{"compound": "MnTe2O7", "space_group": "No. 147", "method": "r²SCAN+U+rVV10", "total magnetic moment per formula unit [μB]": 0.00}
{"compound": "full-Heusler AlCo2Fe", "method": "PBEsol", "net magnetisation per formula unit [μ_B]": 4.92}